First-principles data

crystal; space group; system; method; result
tin(II) chloride phosphate; Ama2; positive charge carriers (holes); HSE06 + SOC; maximum S²σ/τ at 300 K for abs(S) ≥ 100 μV/K 8.0 ×10¹⁰ W/(m K² s)
Rb3Ge2TaO8; P-3m1; -; r2SCAN; "absolute value of eQV_zz/h at the tantalum nucleus 498 MHz; highest nuclear quadrupole resonance frequency of tantalum 107 MHz"